Calculated properties

Zr2MgRb2Se6 [C2/m]
functional: r2SCAN+rVV10
effective mass of electrons: 0.94 mₑ

Ru3Bi7O18 [Cm]
functional: r²SCAN
effective mass of electrons: 1.80 mₑ

In2SSe2 [Imm2]
functional: r2SCAN+D4
effective mass of electrons: 0.16 mₑ

C20H18N2O8 [P-1]
functional: r2SCAN+rVV10
effective mass of electrons: 3.10 mₑ

SiSe2 [P-3m1], biaxially strained by +2.25% in the (0001) plane
functional: r2SCAN+rVV10
effective mass of electrons: 0.32 mₑ

PtCa2Se [P4/mmm]
functional: GGA-PBEsol
remark: doubtful: two programs disagree under PBEsol
effective mass of electrons: 0.14 mₑ

Sr2Ba3Sb3 [P63/mcm]
functional: r2SCAN+rVV10
effective mass of electrons: 0.36 mₑ

Rb4HCl3 [Pm-3m]
functional: r²SCAN
effective mass of electrons: 0.75 mₑ

MoTl2I4Cl2 [P-1]
functional: r2SCAN+U+rVV10
effective mass of electrons: 1.90 mₑ

Ba3Al2O6 [I4/mmm]
functional: TASK
effective mass of electrons: 0.99 mₑ

PbFCl-type LaSeF [P4/nmm]
functional: DFT-LDA
effective mass of electrons: 0.42 mₑ

CSe2 [P42/mnm], +2.25% shear strain between [110] and [001]
functional: HSEsol
effective mass of electrons: 1.20 mₑ

AgBF4 [Cmcm]
functional: GGA-PBEsol
effective mass of electrons: 0.63 mₑ

PuY2Cs2S6 [C2/m]
functional: r2SCAN+rVV10
effective mass of electrons: 48.00 mₑ

K4La3NpTe8 [R-3m]
functional: r2SCAN+rVV10
effective mass of electrons: 0.64 mₑ

KNaCuCl3 [Cmcm]
functional: r²SCAN
effective mass of electrons: 0.43 mₑ